{"compound": "monoclinic ZnAs2", "method": "r2SCAN+rVV10", "unit cell volume (24 atoms) [Å³]": 550.6}
{"compound": "W2Sn2S7Se", "space_group": "Cm", "method": "rev-vdW-DF2", "unit cell volume [Å³]": 523.7, "number of formula units Z": 2}
{"compound": "orthorhombic GeSi2", "space_group": "Fddd, orthorhombic", "method": "AM05", "volume of the conventional unit cell [Å³]": 378.3, "number of atoms in the cell": 24}
{"compound": "tetragonal NiCo5Cr2S8", "space_group": "I-4m2, tetragonal", "method": "r²SCAN", "unit cell volume [Å³]": 529.0, "number of formula units Z": 2}
{"compound": "trigonal HgBaAsH", "space_group": "P3m1, trigonal", "method": "HSE06", "unit cell volume [Å³]": 92.80, "number of atoms in the cell": 4}
{"compound": "orthorhombic AgPt2Ir", "space_group": "Pmmm, orthorhombic", "method": "optB88-vdW", "unit cell volume (4 atoms) [Å³]": 63.27}
{"compound": "hexagonal Os3LuB2", "space_group": "P6/mmm, hexagonal", "method": "r²SCAN", "cell volume V [Å³]": 78.60, "number of atoms in the cell": 6}
{"compound": "tetragonal ordered Ga0.75Al0.25Sb", "space_group": "P-4m2, tetragonal", "method": "GGA-PBEsol", "conventional cell volume [Å³]": 229.9, "number of atoms in the cell": 8}
{"compound": "orthorhombic SnMgLi2S4", "space_group": "Pmn21, orthorhombic", "method": "r2SCAN+rVV10", "unit cell volume [Å³]": 350.7, "number of atoms in the cell": 16, "volume per atom [Å³]": 21.92}
{"compound": "orthorhombic Bi2Li9Sb", "space_group": "Immm, orthorhombic", "method": "r2SCAN+SOC", "unit cell volume [Å³]": 440.3, "number of atoms in the cell": 24}
{"compound": "tetragonal GaAgSe2", "space_group": "P-4m2, tetragonal", "method": "r²SCAN", "cell volume (Z = 1) [Å³]": 99.32}
{"compound": "trigonal CuPdMg", "space_group": "P3, trigonal", "method": "r²SCAN", "unit cell volume (78 atoms) [Å³]": 1119}
{"compound": "monoclinic NaMoO5P", "space_group": "C2/c, monoclinic", "method": "r2SCAN+U", "unit cell volume (32 atoms) [Å³]": 381.4, "volume per atom [Å³]": 11.92}
{"compound": "orthorhombic Sn3Mo2Ge", "space_group": "Fmm2, orthorhombic", "method": "HSE06", "volume of the conventional unit cell [Å³]": 467.1, "number of formula units Z": 4, "volume per atom [Å³]": 19.46}
{"compound": "tetragonal AlZn2Rh3", "space_group": "P4/mmm, tetragonal", "method": "r²SCAN", "conventional cell volume (Z = 1) [Å³]": 79.38, "volume per atom [Å³]": 13.23}
{"compound": "tetragonal AlTiBi2O6", "space_group": "P4/mmm, tetragonal", "method": "PET-OMat-S (machine-learned potential)", "cell volume V (10 atoms) [Å³]": 117.7}